First-principles data

Sr$_6$ZnGa (space group I4/mmm, tetragonal) by r²SCAN => E$_{coh}$ 2.04 eV atom⁻¹, crystal density 3.28 g/cm³
ordered Ba$_{0.25}$Sr$_{0.75}$ (space group P2/m, monoclinic) by r²SCAN => E$_{coh}$ 1.86 eV atom⁻¹, crystal density 2.81 g/cm³
Rb$_2$PuBr$_6$ (space group Fm$\bar{3}$m, cubic) by r2SCAN+rVV10 => E$_{coh}$ 3.40 eV atom⁻¹, crystal density 4.74 g/cm³, E$_{form}$ (SOC) -1.846 eV atom⁻¹
Ba2Rh2Zn (space group R-3m) by r2SCAN+rVV10 => E$_{coh}$ 3.85 eV atom⁻¹, crystal density 5.60 g/cm³